Simulation summary

With r2SCAN+rVV10 with HSE06 band edges, we obtain for Sb vacancy in SbS2 in C2/m (in the growth that favours it most) (remark: further charges may be stable) a defect formation energy at mid-gap of 1.23 eV. With HISS, we obtain for C12H24N2S2 in P-1, no. 2 (at 4.5 gigapascals) (remark: doubtful) a directionally averaged hole effective mass (harmonic mean) of 3.068 m_e. Calculations on the Rh 3d5/2 core level of Rh2SrP2 in I4/mmm, no. 139 with HSE06 hybrid DFT yield a BE relative to EF of 306.11 eV. With HSE06 hybrid DFT, we obtain for Mg2TaCu in I4/mmm a ΔEf of 0.3 eV per atom. Calculations on AuRb5O2Se in P4/mmm, no. 123 with HSE06 hybrid DFT yield a theoretical smallest direct band-gap energy Eg,dir of 2.51 eV, a theoretical band gap in the presence of spin-orbit coupling of 2.30 eV and a theoretical lowest direct bandgap including spin-orbit interaction of 2.46 eV. Calculations on BaNbAs in P4/nmm with r2SCAN+rVV10 yield an intraband plasma frequency of 2.33 eV, an rms electron group velocity at EF of 4.78 ×10⁵ m/s, a bulk resistivity × electron mean free path of 47.6 ×10⁻¹⁶ Ω m², a lowest plasma frequency ωp of 1.04 eV, a largest intraband plasma frequency of 2.75 eV and a product of bulk resistivity and mean free path (ρ0λ) along the optimal axis of 35.2 ×10⁻¹⁶ Ω m². With r2SCAN+rVV10, we obtain for the Sb(0001)/Ag2BaSnSe4(010) interface a minimum atom–atom distance between film and substrate of 3.29 angstrom and a dipole-induced potential shift at the interface of -0.28 eV. With DFT (PBEsol), we obtain for TaCaBa2S6 in C2/m, no. 12 a ΔEf of -1.6 eV per atom. Calculations on MoSnNaF6 in P-31c, no. 163 with r2SCAN+U yield an in-plane (ab) electron effective mass of 1.0 m_e and an effective mass of electrons along the crystallographic c axis of 0.76 m_e. With r2SCAN+U+rVV10, we obtain for NaFeO(SeO3) in Pbca an atomic volume of 13 A^3/atom. Calculations on Hf2TiO5 in Cmc21 with r2SCAN meta-GGA yield a maximum first-shell bond length around hafnium of 2.232 angstrom. Calculations on CrNbLiB6 in P6_3/mmc, no. 194 (NSP calculation) with r2SCAN meta-GGA yield a modulus of rigidity (G) of 233 GPa and a Young's modulus (Y) of 531 GPa. Calculations on GaLa4Te2Se in P2/m, no. 10 with r2SCAN+rVV10 yield an electric field gradient Vzz at Ga of 1.34 ×10²¹ V/m², an EFG asymmetry parameter η at the Ga site of 0.60, an unsigned quadrupole coupling constant (QCC) of Ga of 5.53 MHz, a highest ν_NQR(Ga) of 2.93 MHz, an electric field gradient Vzz at Se of -2.09 ×10²¹ V/m² and an EFG asymmetry parameter η at the Se site of 0.01. With r2SCAN meta-GGA, we obtain for monoclinic lanthanum monosilicate a position of the strongest Raman peak of 321 cm^-1, a percentage of the total Raman spectral area in the strongest line of 10, a scattering efficiency per unit path length and solid angle of the strongest Raman peak of 37 ×10⁻⁹ per cm per sr, a total Raman scattering efficiency S of 380 ×10⁻⁹ per cm per sr and an average high-frequency dielectric constant ε∞ of 3.63. With r2SCAN meta-GGA, we obtain for Hf2CoP in P21/m an intraband plasma frequency of 3.50 eV, an rms electron group velocity at EF of 3.59 ×10⁵ m/s, a bulk resistivity × electron mean free path of 15.3 ×10⁻¹⁶ Ω m², a lowest plasma frequency ωp of 2.66 eV, a largest intraband plasma frequency of 3.90 eV and a product of bulk resistivity and mean free path (ρ0λ) along the optimal axis of 12.4 ×10⁻¹⁶ Ω m². With r2SCAN+U, we obtain for PuMgBa2O6 in Fm-3m, no. 225 a ΔEf of -3.0 eV per atom. When PuMgBa2O6 (Fm-3m) is measured, the formation enthalpy is -2995.8 kJ/mol, or -3.1049 eV/atom (single crystal, 298.15 K). Calculations on Sm2SiO4Se in Pbcm, no. 57 with r2SCAN meta-GGA yield an effective electron mass in the a direction of 0.96 m_e, an effective mass of electrons along the crystallographic c axis of 1.4 m_e and an electron effective mass along the b axis of 2.4 m_e. With r2SCAN+U, we obtain for Sn2Mn3Cu3Li4O16 in Cm, no. 8 a theoretical smallest direct band-gap energy Eg,dir of 0.73 eV. With r2SCAN meta-GGA, we obtain for the (010) Zr3O3N2 surface in Cmcm, no. 63 a surface energy σ of 1.2 J m-2. With DFT (PBEsol), we obtain for Ru2GaP in P4/mmm a density of electronic states g(E) within roughly 0.2 eV on either side of the Fermi level of 0.200 states/eV per atom, a ⟨vF⟩ of 7.743 10⁵ m/s, a Hill-averaged shear modulus GH of 98.74 GPa, a Hill Young's modulus EH of 261.9 GPa, a C11 of 496.6 GPa and a C12 of 123.5 GPa. Calculations on Dy incorporated on the Sn sublattice in ZrSnF6 in #13 (optimal growth conditions for forming the defect) with r2SCAN+rVV10 with HSE06 band edges yield a formation energy in the +1 charge state with the Fermi level at the valence band maximum of -1.56 eV, a formation energy in the 0 charge state with the Fermi level at the valence band maximum of 2.02 eV and a formation energy in the -1 charge state with the Fermi level at the valence band maximum of 6.12 eV. Calculations on Sr2Ca2CuCo3O12 in Pm with r2SCAN+U yield a ΔEf of -1.8 eV per atom. With r2SCAN meta-GGA, we obtain for Pd3CoTi4 in P4/mmm, no. 123 an imaginary part of the interband dielectric function at 0.5 eV of 99, an imaginary part of the interband dielectric function at 0.75 eV of 71, an imaginary part of the interband dielectric function at 1 eV of 40, an imaginary part of the interband dielectric function at 1.25 eV of 27, an imaginary part of the interband dielectric function at 1.5 eV of 20 and an imaginary part of the interband dielectric function at 2 eV of 14. With r2SCAN+rVV10 with HSE06 band edges, we obtain for a Tc(10-11)/GdScO3(110) stack (remark: this method failed a lab check: a barrier's change between two metals on one substrate; 4f levels left out) a φBn of 2.75 eV and a φBp of 3.53 eV.